First-principles data

Nb3Fe8Sn [P3m1]
functional: r²SCAN
EFG tensor eigenvalue V_zz for Sn: 0.83 ×10²¹ V/m²
electric field gradient asymmetry η at the tin nucleus: 0.00

C16H10BrN4O3Re [P-1]
functional: r2SCAN+rVV10
EFG tensor eigenvalue V_zz for Re: -29.6 ×10²¹ V/m²
electric field gradient asymmetry η at the rhenium nucleus: 0.53
Re quadrupolar coupling constant C_Q (absolute value): 1387 MHz
highest-frequency Re NQR line: 396 MHz
EFG tensor eigenvalue V_zz for Br: 29.4 ×10²¹ V/m²
electric field gradient asymmetry η at the bromine nucleus: 0.15